When Ba2CaTi3O9 (Cmm2) is calculated with GGA-PBEsol, the cell volume V (Z = 2) is 373.2 Å³.

When monoclinic BGa2InP4 (Pm, #6) is calculated with HSE, the unit-cell volume is 152.1 Å³, the number of formula units Z is 1 and the volume per atom is 19.02 Å³.

We ran r2SCAN+rVV10 on tetragonal AgCuHgSe4Si (I-4, #82) and found that its volume of the unit cell (16 atoms) is 379.2 Å³ and its volume per atom is 23.70 Å³.

We ran r²SCAN on hexagonal RhSn2Y6 (P-62m, #189) and found that its volume of the conventional unit cell (Z = 1) is 249.6 Å³.